crystal	space group	method	unit cell volume [Å³]	number of atoms in the cell
SrIn5O8	F-43m	r2SCAN meta-GGA	823.8	56